Calculated properties

Na2Si5B50O18 in P1 was studied in r²SCAN+rVV10, where its volume of the conventional unit cell equals 646.5 Å³ and its number of atoms in the cell equals 75.
MnP-type PtSi was studied in MS2, where its volume of the conventional unit cell equals 118.6 Å³, its number of atoms in the cell equals 8 and its volume per atom equals 14.83 Å³.
Within r²SCAN-L, PtNiAs2 in P-3m1 is found to have a volume of the conventional unit cell (4 atoms) of 64.89 Å³ and a volume per atom of 16.22 Å³.
Ga2In2SeTe3 in Pmm2 was studied in r²SCAN, where its volume of the conventional unit cell equals 213.5 Å³ and its number of formula units Z equals 1.
Within GFN1-xTB (tight binding), 2H-WSSe is found to have a volume of the conventional unit cell of 106.6 Å³, a number of atoms in the cell of 6 and a volume per atom of 17.76 Å³.
Pb3LiSiSe4Br3 in P3m1 was studied in HSE06, where its volume of the conventional unit cell equals 478.0 Å³ and its number of atoms in the cell equals 12.
Within PBE, WTaTe in P4/nmm is found to have a volume of the conventional unit cell (6 atoms) of 129.1 Å³ and a volume per atom of 21.51 Å³.
CrRbS2 in R3m was studied in r²SCAN, where its volume of the conventional unit cell (hexagonal axes) equals 259.9 Å³ and its number of atoms in the cell equals 12.
Al2C in P6_3/mmc was studied in r²SCAN+SOC, where its volume of the conventional unit cell (Z = 2) equals 78.74 Å³ and its volume per atom equals 13.12 Å³.
Within r²SCAN+D4, LaC9 in P-3m1 is found to have a volume of the conventional unit cell of 208.4 Å³ and a number of atoms in the cell of 20.
Within PBE+U, Sr2HfTiO6 in P4/mmm is found to have a volume of the conventional unit cell of 133.8 Å³ and a number of formula units Z of 1.
BeMgO2 in Cmc2_1 was studied in HSE06, where its volume of the conventional unit cell equals 135.5 Å³ and its number of formula units Z equals 4.